First-principles data

PBE run on NaLiTa2O6 [R3, no. 146] finished: cell volume (hexagonal axes) = 374.1 Å³, number of formula units Z = 3
PBEsol run on Nb2Cu3 [Immm, no. 71] finished: conventional cell volume (10 atoms) = 139.1 Å³, volume per atom = 13.91 Å³
vdW-DF3-opt2 run on Ba2Al [C2/m, no. 12] finished: cell volume V (Z = 4) = 541.7 Å³, volume per atom = 45.14 Å³
r2SCAN+rVV10 run on AgPtAsS2 [Cmc21, no. 36] finished: cell volume (Z = 4) = 382.8 Å³
r2SCAN run on MgPtO3 [R3c, no. 161] finished: cell volume V (hexagonal axes, 30 atoms) = 315.0 Å³
r2SCAN+rVV10 run on Bi2CrSbS6 [Pmn21, no. 31] finished: conventional cell volume = 471.6 Å³, number of atoms in the cell = 20
LDA run on Sr2Se3 [I41md, no. 109] finished: unit cell volume = 525.4 Å³, number of atoms in the cell = 20
SevenNet-l3i5 (machine-learned potential) run on Hf5MoRu4 [P4/mmm, no. 123] finished: volume of the unit cell = 173.8 Å³, number of formula units Z = 1, volume per atom = 17.38 Å³
r2SCAN run on Mo2Co [I4/mcm, no. 140] finished: volume of the conventional unit cell = 165.9 Å³, number of formula units Z = 4
r2SCAN+rVV10 run on LiLaTe2 [R-3m, no. 166] finished: unit-cell volume (hexagonal axes, Z = 3) = 377.9 Å³
LAK run on B2 TmAu finished: unit cell volume = 45.74 Å³, number of atoms in the cell = 2, volume per atom = 22.87 Å³
r2SCAN run on Cr2Rh4Ga2Al5 [R-3m] finished: unit cell volume (hexagonal axes, Z = 3) = 558.1 Å³
MACE-MPA-0 (machine-learned potential) run on Ta5Nb3C8 [R-3m, no. 166] finished: cell volume V (hexagonal axes, 48 atoms) = 541.7 Å³
PBEsol run on Hf2RuPdBi2 [I-42d, no. 122] finished: unit cell volume (24 atoms) = 516.9 Å³
rev-vdW-DF2 run on MoH6 [Im-3m] finished: unit-cell volume = 96.18 Å³, number of formula units Z = 2
r2SCAN run on CaCuAu4Al2 [R-3m, no. 166] finished: volume of the unit cell (hexagonal axes, Z = 3) = 440.6 Å³